DFT results

GFN1-xTB (tight binding) run on trigonal SnSi3 (space group P3m1) finished: cell volume V = 96.47 Å³, number of atoms in the cell = 4
PBEsol run on tetragonal Mg4SeSTe2 (space group I-4) finished: cell volume V = 455.2 Å³, number of formula units Z = 2
PBE run on Cs3OI (space group P63/mmc) finished: cell volume V (Z = 2) = 439.0 Å³
HSE06 run on orthorhombic Pb4CdS5 (space group Immm) finished: cell volume V (Z = 2) = 506.9 Å³
r2SCAN run on orthorhombic CoNi2In5 (space group C222) finished: cell volume V (48 atoms) = 867.8 Å³
SCAN run on rhombohedral SnGe9 (space group R3m) finished: cell volume V (hexagonal axes, 30 atoms) = 723.8 Å³
r2SCAN run on orthorhombic Hf2NbTl (space group Cmcm) finished: cell volume V (Z = 4) = 333.0 Å³
Stillinger-Weber (force field) run on orthorhombic Zn3SeTe2 (space group C222_1) finished: cell volume V (24 atoms) = 634.7 Å³, volume per atom = 26.45 Å³
GAM run on monoclinic Sr2Pd2Au2Si3Ge (space group C2) finished: cell volume V = 395.5 Å³, number of formula units Z = 2
vdW-DF2 run on La2Sb (space group I4/mmm) finished: cell volume V = 437.2 Å³, number of atoms in the cell = 12
PBE run on La3RuC4 (space group Immm) finished: cell volume V = 260.8 Å³, number of formula units Z = 2
r2SCAN+U run on triclinic Mn3OF5 (space group P1) finished: cell volume V = 221.4 Å³, number of formula units Z = 2
rev-vdW-DF2 run on monoclinic Hf2Te3SCl4 (space group Cm) finished: cell volume V = 533.7 Å³, number of atoms in the cell = 20
SevenNet-0 (machine-learned potential) run on double perovskite Ba2CoMoO6 finished: cell volume V (Z = 4) = 553.9 Å³
EAM (force field) run on NiCu6Al (space group P4/mmm) finished: cell volume V = 98.73 Å³, number of formula units Z = 1, volume per atom = 12.34 Å³
PBEsol run on monoclinic Y2RhGa3 (space group Cm) finished: cell volume V = 229.7 Å³, number of formula units Z = 2, volume per atom = 19.14 Å³
TPSS run on TiCu3 (space group Pm-3m) finished: cell volume V = 52.42 Å³, number of formula units Z = 1
HSE06 run on rhombohedral HgIn4Sb4Se (space group R3m) finished: cell volume V (hexagonal axes) = 1022 Å³, number of atoms in the cell = 30, volume per atom = 34.07 Å³
r2SCAN run on AlGa3N3As (space group Cm) finished: cell volume V = 218.4 Å³, number of formula units Z = 2
PBE run on rhombohedral YInAl2O6 (space group R32) finished: cell volume V (hexagonal axes) = 311.6 Å³, number of atoms in the cell = 30
EAM (force field) run on trigonal Ta4W5 (space group P-3m1) finished: cell volume V = 150.2 Å³, number of atoms in the cell = 9
HSE06+D3 run on monoclinic SnGeS3 (space group P2_1/c) finished: cell volume V = 464.8 Å³, number of atoms in the cell = 20
HSE06 run on tetragonal CaFe2Si2 (space group I4/mmm) (remark: doubtful) finished: cell volume V = 167.5 Å³, number of formula units Z = 2
r2SCAN run on rhombohedral GaAl4N3As2 (space group R3m) finished: cell volume V (hexagonal axes, 30 atoms) = 454.8 Å³, volume per atom = 15.16 Å³